Simulation summary

Within DFT (r2SCAN), the 121Sb Mössbauer spectrum of BaPd₆Sb₄ (P6̄m2) is found to have a mean IS (vs. InSb) of 0.67 mm/s.